{"compound": "β-trisilicon tetranitride", "space_group": "P63/m, no. 176", "system": "Mg substitutional on Si adjacent to the O interstitial", "method": "HSE06 hybrid DFT", "remark": "Mg_Si–O_i(0) can rearrange into a lower defect; Mg_Si–O_i can rearrange into a lower defect", "pairing energy for neutral pair from neutral constituents (positive means attraction) [eV]": 1.40}
{"compound": "wurtzite aluminium nitride", "system": "C substitutional on N adjacent to a Ca substitutional on Al", "method": "PBE0", "remark": "C_N–Ca_Al(+4) may not be converged", "pairing energy for C_N^••• + Ca_Al^• → (C_N–Ca_Al)^•••• (positive means attraction) [eV]": 3.40}